Calculated properties

Task: estimate the r²SCAN result for Ba5Ag2Sn (space group I4/mcm).
Answer: electron count per formula unit in the interstitial region 0.07

Q: What does r²SCAN give for Zr4SiC2 (space group Cmcm)?
A: The electron count per formula unit in the interstitial region is 0.03.

Q: What does r²SCAN give for Sc3InO (space group Cm)?
A: The electron count per formula unit in the interstitial region is 0.12.

Q: What does r²SCAN give for Y5Ni2Pd (space group I4/mcm)?
A: The electron count per formula unit in the interstitial region is 0.05.

Task: estimate the r²SCAN result for CaLa2In2 (space group P4/mbm).
Answer: electron count per formula unit in the interstitial region 0.10

Task: estimate the r²SCAN result for Ba3CuIn (space group C2/m).
Answer: electron count per formula unit in the interstitial region 0.09

Q: What does r²SCAN give for Y2C (space group P63/mmc)?
A: The electron count per formula unit in the interstitial region is 0.11.

Task: estimate the r²SCAN result for Cs13Rb (space group R-3).
Answer: electron count per formula unit in the interstitial region 0.05